Calculated properties

Bi₂GeTe₄(0001) (R3̄m)/MgF₂(110) (P4₂/mnm) interface / r2SCAN+rVV10 with HSE06 band edges / valence band offset (Bi₂GeTe₄ relative to MgF₂): 5.95 eV
Ag₄Cu (space group No. 139), neutral v(Ag) (next to 8 Ag and 4 Cu), Cu-rich limit, 25-atom supercell / HSE06 hybrid DFT (remark: doubtful: it includes the strain energy of another functional's geometry) / formation energy E_f: 0.96 eV
fluoborite (Mg₃(BO₃)F₃) / diffusion Monte Carlo on cohesion (with LDA's fixed nodes, against r2SCAN) / cohesive energy correction ΔE_coh from diffusion quantum Monte Carlo: -0.04 eV per atom
Ga₂VMoO₆ (space group No. 15), for T = 300 K / r2SCAN+U / a-axis lattice thermal conductivity: 14 W m⁻¹ K⁻¹ / lattice thermal conductivity along the b axis: 12 W m⁻¹ K⁻¹ / lattice thermal conductivity κ_l in the c direction: 14 W m⁻¹ K⁻¹
C₁₈H₄Cl₄N₄S₄ (space group No. 2) / HSE06 hybrid DFT / calculated minimum direct band gap: 1.97 eV / calculated E_gap with SO coupling: 1.83 eV
Nb₃Pd (space group No. 223) / PET-OMAD-S (machine-learned potential) / lowest zone-centre optic mode frequency (negative when imaginary): 106.8 cm^-1
SrCaCdP₂ (space group No. 36) / r2SCAN+rVV10 / per-atom electron population of the occupied Cd(4d) states: 10 / normalized first moment of the occupied Cd 4d projected density of states about the VBM: -8.66 eV / per-atom electron population of the occupied P(3p) states: 4.8 / normalized first moment of the occupied P 3p projected density of states about the VBM: -1.79 eV
Sr5P8 (space group C2/m), at 300 K / r2SCAN+rVV10 / median mean free path of heat carriers: 25 nm / median velocity of the phonons responsible for heat conduction: 2.5 km/s / median relaxation time of heat-carrying phonons: 9.7 ps